Simulation summary

Compound & Space group & Functional & Result \\
\hline
Cs3U2NpSe6 & C2/m & r2SCAN+rVV10 & theoretical band gap with spin-orbit coupling 0.00 eV \\
Ba4GaSb & Pnma & r2SCAN & volume 42 Å³ per atom \\